DFT results

orthorhombic BaMgS2 (space group #62) / r2SCAN / effective mass of electrons 0.50 mₑ
hydrogen interstitial at the NiSi(212)/Si(001) interface, impurity sheet density 1.69×10¹⁴ cm⁻² / r2SCAN (remark: a nearly equal site gives another shift; the contact is strongly strained; an idealized interface; this method failed its lab check) / E(interstitial in Si interior) − E(main interface site) 1.42 eV / energy of an interstitial at the interface relative to the main interface site 0.00 eV / energy difference, bulk interstitial in NiSi minus principal interface site 0.72 eV
C6H5F (space group P43212) / r²SCAN+rVV10 / first-neighbor distance r(C–H) 1.08 Å / first-neighbor distance r(C–F) 1.36 Å
Cu3Au (111) in contact with LaOBr (001) (matlockite structure) / r²SCAN+rVV10 / interfacial distance 2.95 Å
monoclinic AlWO4 (space group #12), at a temperature of 300 K / r²SCAN+U / median MFP of heat-carrying phonons 71 nm / median heat-carrier speed 4.0 km s⁻¹ / median heat-carrier lifetime 17 ps
orthorhombic ordered Hf0.5Ti0.5O2 (space group #18) / r2SCAN / largest linear electro-optic coefficient 10.9 pm/V / largest EO figure of merit n³r 137 pm/V / maximum n³r/ε with ε along the applied field 1.86 pm/V
rhombohedral Nb2Cr3Al (space group #166) / r2SCAN / Nb-4d N(E_F) per eV per Nb atom 0.50 / Cr-3d N(E_F) per eV per Cr atom 0.53 / Al-3p N(E_F) per eV per Al atom 0.14
orthorhombic YB (space group #63) / r2SCAN / superconducting pairing gap 0.12 meV / superconducting gap spread 100 % / London penetration depth λ_L 52 nm / coherence length 620 nm / Sommerfeld constant γ including the electron-phonon factor (1 + λ) 4.0 mJ/(K² mol of formula units) / total DOS at the Fermi level (both spins) 0.59 per eV per atom
tetragonal Ta4Co5Sb5 (space group #82) / r2SCAN / average net Bader charge per Ta atom 1.26 e / average net Bader charge per Co atom -0.80 e / average net Bader charge per Sb atom -0.21 e
monoclinic Na2Bi2US6 (space group #12) / r²SCAN+rVV10 / energy above the ground-state hull 24 meV per atom / cohesive energy per atom 4.01 eV atom⁻¹ / calculated density 5.32 g/cm^3 / formation energy per atom including spin-orbit coupling -1.052 eV atom⁻¹
monoclinic BiZnFeO5 (space group #14) / r²SCAN+U / elastic stiffness C46 0.5 GPa
BaMgSiO4 (space group P63) / HSE06 / calculated E_g^dir 5.90 eV / calculated fundamental gap including spin–orbit effects 5.90 eV
alpha-tetrathiafulvalene (C6H4S4) (space group #14), at 4 GPa / rVV10 / lowest optical-branch frequency at the BZ center (negative for an imaginary mode) 57.55 cm⁻¹
tetragonal Ti4ZnGa11 (space group #99) / r2SCAN / main component V_zz of the EFG tensor at Zn 4.63 ×10²¹ V/m² / electric field gradient asymmetry η at the zinc nucleus 0.00 / magnitude of the Zn quadrupole coupling constant 13.7 MHz / max. NQR freq. (Zn) 4.10 MHz
orthorhombic Y6RuAg5 (space group #65) / r2SCAN / shear modulus μ 28.9 GPa / E 77.1 GPa / ν 0.33 / calculated density 7.04 g/cm^3 / modulus of hydrostatic compression 77.1 GPa / universal anisotropy factor A_U 0.13
C7H6Cl2N4 (space group P21/c), F on Cl's site, site 4e at 0.39 0.1 0.78, in equilibrium with the phases into which the crystal would decompose / r²SCAN+rVV10 with HSE06 band edges / formation energy (E_F = E_g/2) 0.43 eV